Computed values

Within r²SCAN, Ca2ScAg3 (space group P4/mmm) is found to have an energy above hull of 30 meV/atom, a cohesive energy of 3.06 eV/atom, a states at Fermi level of 0.71 per eV per atom, an unenhanced Sommerfeld coefficient of 9.96 mJ/(mol K²) and a density of 5.36 g/cm³. EuZrSb2 (space group R-3m) was studied in r²SCAN+rVV10, where its energy above hull equals 0.0 meV/atom, its cohesive energy equals 4.55 eV/atom, its states at Fermi level equals 0.39 per eV per atom, its unenhanced Sommerfeld coefficient equals 3.64 mJ/(mol K²), its density equals 7.07 g/cm³ and its formation energy with spin-orbit coupling equals -1.069 eV/atom.